Simulation summary

At the r²SCAN+rVV10 level, the (110) surface of Zr4RuRh in P4/mmm (6.9 Å film) (remark: doubtful) shows a DOS within ~0.2 eV of EF of 0.995 states/eV per atom. At the MGGAC level, barium tantalum oxide (Ba₂TaO₄) in No. 139 shows a DOS within ~0.2 eV of EF of 0.305 states/eV per atom.